crystal	space group	system	functional	remark	result
Ni6RhIr	P-6m2	-	r2SCAN	-	average Ni Bader charge 0.13 e; average Rh Bader charge -0.26 e; average Ir Bader charge -0.55 e
Li2C6H4O8S2·2H2O	P-1	holes	r2SCAN + spin-orbit coupling	The holes are so heavy that they may hop rather than move in bands, which the calculation assumes	thermopower at 600 K for a doping level of 1e+18 cm⁻³ 761 μV/K; thermopower at 600 K for a doping level of 1e+19 cm⁻³ 562 μV/K; thermopower at 600 K for a doping level of 1e+20 cm⁻³ 363 μV/K; thermopower at 600 K for a doping level of 1e+21 cm⁻³ 156 μV/K
orthorhombic YAlO3	-	C at the O position (C_O) (5-fold site), substituted fraction x = 1/24	HSE12s	-	computed widest band gap in the vicinity of the Fermi level 2.830 eV; computed energy of the lowest unoccupied state relative to the highest occupied state 2.682 eV; total spin magnetic moment of the cell 2 μB; highest spin moment of any atom 1.072 μB
CaZnSn	P63mc	-	r2SCAN + spin-orbit coupling	The undoped crystal's own electrons and holes change the coefficient by 10 μV/K or more up to 10²⁰ per cm³ at 300 K, up to 10²⁰ at 600 K and up to 10²⁰ at 900 K, and the second set's often at heavier doping and lower temperature too. Those values, of which some even have their sign reversed, hang on the overlap, and on giving electrons and holes the same relaxation time. r2SCAN can close a real gap	undoped electrical conductivity over relaxation time along the a axis at 300 K 64 ×10¹⁸ per Ω m s; undoped electrical conductivity over relaxation time along the a axis at 600 K 67 ×10¹⁸ per Ω m s; undoped electrical conductivity over relaxation time along the a axis at 900 K 72 ×10¹⁸ per Ω m s; intrinsic c-axis conductivity per unit relaxation time (σc/τ) at T = 300 K 33 ×10¹⁸ per Ω m s; intrinsic c-axis conductivity per unit relaxation time (σc/τ) at T = 600 K 34 ×10¹⁸ per Ω m s; intrinsic c-axis conductivity per unit relaxation time (σc/τ) at T = 900 K 37 ×10¹⁸ per Ω m s
Y3PtAl3Ge2	P-62m	(10-10) surface, ending in Y over Ge	r2SCAN	-	vacuum work function 2.9 eV
Al0.8La0.2O1.5/GaN gate stack	-	-	r2SCAN with hybrid band edges	a learned potential made the glass	VBO (barrier for holes) 1.23 eV
CsLiSe	P4/nmm	-	PBEsol	without LO-TO splitting	highest optical phonon frequency at Γ 349 cm-1
NiSi2	Fm-3m	wavelength: 555, thickness: 10	PBEsol	-	smallest eigenvalue of the plasma frequency tensor 5.54 eV; intermediate principal plasma energy normalized to the largest 1; reflectivity R(λ = 555 nm) 50 %; −Re(ε)/Im(ε) at a wavelength of 555 nm 0.00; lightness in CIE L*a*b* colour space 76; redness (a*) 1